Simulation summary

DFT-HSE06 gives an interstitial H atom (H_i) in zinc diarsenide (ZnAs2) (P43212, No. 96) a transition level above valence band (+1/-1) of 1.21 eV and a transition level below conduction band (+1/-1) of 0.52 eV.

DFT-r2SCAN gives Ba2AgAl4Ge3 (P-4m2, No. 115) a volume of 23 Å³ per atom.